Compound	Space group	Functional	Result
Th2Si3	Imm2	r2SCAN	volume of the conventional unit cell 234.6 Å³; number of atoms in the cell 10
B₅N₄Sb	#44	HSE06	volume of the conventional unit cell (Z = 2) 158.7 Å³; volume per atom 7.933 Å³
IrPb	R-3m	r2SCAN	volume of the conventional unit cell (hexagonal axes) 118.8 Å³; number of formula units Z 3
columbite-type nickel metavanadate	-	r2SCAN+U	volume of the conventional unit cell 354.2 Å³; number of formula units Z 4; volume per atom 9.840 Å³
Y₃CuZn₂Al₃	#189	r2SCAN	volume of the conventional unit cell (9 atoms) 177.3 Å³
Cr₆PdGa₄	#123	r2SCAN	volume of the conventional unit cell 302.5 Å³; number of atoms in the cell 22
TbZrB₄	#191	r2SCAN+rVV10	volume of the conventional unit cell (6 atoms) 66.84 Å³; volume per atom 11.14 Å³
Sc₃MgC₄	#71	r2SCAN	volume of the conventional unit cell 193.9 Å³; number of formula units Z 2
Ti₂MoPt	#225	PBE	volume of the conventional unit cell (16 atoms) 248.6 Å³; volume per atom 15.54 Å³
ScPtZn	#63	r2SCAN	volume of the conventional unit cell (12 atoms) 205.2 Å³
Ti₂Ni₅	#166	MACE-MPA-0 (machine-learned potential)	volume of the conventional unit cell (hexagonal axes) 257.7 Å³; number of atoms in the cell 21; volume per atom 12.27 Å³
ordered Zr₀.₇₅Ti₀.₂₅Se₂	#8	HSE06	volume of the conventional unit cell (24 atoms) 545.4 Å³